C12H20N12Na2NiO18 (space group P-1) by r²SCAN+rVV10 => electric field gradient (EFG) V_zz at sodium nuclei 0.32 ×10²¹ V/m², asymmetry parameter of the electric field gradient at Na 0.47, size of the Na NMR quadrupolar coupling C_Q 0.814 MHz, highest Na NQR frequency 0.422 MHz, electric field gradient (EFG) V_zz at nickel nuclei -23.1 ×10²¹ V/m², asymmetry parameter of the electric field gradient at Ni 0.22
CrN6Th3 (space group Cmc21, orthorhombic) by r2SCAN => electric field gradient (EFG) V_zz at chromium nuclei -4.86 ×10²¹ V/m², asymmetry parameter of the electric field gradient at Cr 0.27, size of the Cr NMR quadrupolar coupling C_Q 17.6 MHz, highest Cr NQR frequency 8.93 MHz
NiGe2 (space group C2/m) by r2SCAN => electric field gradient (EFG) V_zz at nickel nuclei -1.02 ×10²¹ V/m², asymmetry parameter of the electric field gradient at Ni 0.17, size of the Ni NMR quadrupolar coupling C_Q 3.98 MHz, highest Ni NQR frequency 2.00 MHz
Pt2Sn3Sr2 (space group C2/m, monoclinic) by r2SCAN => electric field gradient (EFG) V_zz at strontium nuclei -5.62 ×10²¹ V/m², asymmetry parameter of the electric field gradient at Sr 0.74, size of the Sr NMR quadrupolar coupling C_Q 41.5 MHz, highest Sr NQR frequency 6.59 MHz